CsYMgSe3 [Cmcm, no. 63] by r2SCAN with spin–orbit coupling -> valence-band spin splitting 0.00 meV, valence-band spin-splitting strength α_v 0.00 eV Å, spin-splitting energy ΔE (CB) 0.00 meV, linear spin-splitting coefficient of the conduction band 0.00 eV Å
Ca4NiO6 [R-3c, no. 167], at 300 K by r2SCAN+U -> κ_L along a in a single 100 nm grain 3.8 W m-1 K-1, lattice thermal conductivity κ_L of an individual 100 nm crystallite along the b axis 3.8 W m-1 K-1, lattice contribution to the thermal conductivity along c within one grain of size 100 nm 5.0 W m-1 K-1
Mg3RuPd2Pb3 [P-62m, no. 189] by vdW-DF-cx -> DOS near E_F (about ±0.2 eV) 0.482 states/eV per atom
FeAlO3 [R-3, no. 148] by r2SCAN+U (remark: without LO-TO splitting) -> highest optical phonon frequency at Γ 716 cm^-1
In7GaP8 [F-43m, no. 216], at 600 K by r2SCAN+rVV10 -> cubic-to-harmonic force ratio in percent at classical thermal displacements 25, Γ_4ph as a percentage of Γ_total for heat-carrying phonons 36
C2H6N10O2 [P-1] by HSEsol -> calculated bandgap energy 4.7 eV
Ti5Rh4In [P4/mmm] by r²SCAN (remark: metallic, and in good metals electrons carry most of the heat) -> bulk modulus divided by modulus of rigidity 2.54, longitudinal sound velocity 5.48 km/s, transverse elastic wave velocity v_t 2.78 km/s, mean acoustic wave velocity 3.12 km/s, T_D 371 K, minimum phonon thermal conductivity 0.98 W m-1 K-1
Pd5InSe [P4/mmm, no. 123], neutral vacancy on the selenium sublattice, Se-rich by r²SCAN -> unrelaxed E_form 1.93 eV, total magnetic moment change ΔM 0.0 μ_B